{"compound": "calcium platinum indium germanide (Ca2Pt4InGe3)", "space_group": "P-4m2, tetragonal", "method": "r2SCAN", "average volume per atom [Å3/atom]": 19.5}